First-principles data

Q: What does r2SCAN+rVV10 give for BaCaCdSb₂ in Cmc2₁?
A: The gap slope with pressure is -61.6 meV/GPa, the calculated gap slope with log volume is 2.36 eV, the calculated least direct gap slope with log volume is 1.92 eV and the hydrostatic bulk modulus is 38.3 GPa.

Q: What does the study of a defect (r2SCAN, along one configuration coordinate) give for Ge(V) in Mg₃V₂O₈ (magnesium orthovanadate) in Cmce?
A: The width of the defect's emission band at half its height, at 300 K is 0.52 eV and the defect's Huang-Rhys factor is 10.0.

Q: What does r2SCAN give for Sc2HfCo2 in C2/c (remark: metallic, and in good metals electrons carry most of the heat)?
A: The bulk over shear modulus is 3.37, the longitudinal sound speed is 4.46 km/s, the transverse sound speed is 2.06 km/s, the mean sound speed is 2.32 km/s, the Debye temperature is 266 K and the minimum lattice thermal conductivity is 0.71 W/(m K).

Q: What does r2SCAN+rVV10 give for CH₇N₇O₄ in P-1?
A: The elastic constant (C45) is 0.8 GPa, the elastic constant (C46) is -0.3 GPa and the elastic constant (C56) is -3.3 GPa.

Q: What does HSE06 give for MoGaAl in Fdd2?
A: The density is 7.09 g/cm³ and the energy above competing phases is 129 meV/atom.

Q: What does r2SCAN+U give for NiO₄Rh in I4₁md?
A: The states at the Fermi level per eV per atom of its element (Ni 3d) is 0.32, the states at the Fermi level per eV per atom of its element (Rh 4d) is 0.77 and the states at the Fermi level per eV per atom of its element (O 2p) is 0.42.

Task: estimate the HSE06 result for CsF₅Ru in C2/c.
Answer: calculated band gap 2.5 eV

Task: estimate the r2SCAN result for In₂O₇Rh₂ in Fd-3m.
Answer: nearest neighbours (Rh–O) 1.96 Å and nearest neighbours (In–O) 2.15 Å